[PET-OMat-S (machine-learned potential)] Si2SnGe (P-4m2): cell volume (4 atoms) = 99.45 Å³